First-principles data

| Formula | Symmetry | Case | Functional | Density of states within about 0.4 eV of the Fermi level [states/eV per atom] |
|---|---|---|---|---|
| SiSn | I-4m2 | Ga substituting for Sn (next to 4 Sn), 1 in 25 | LDA | 0.123 |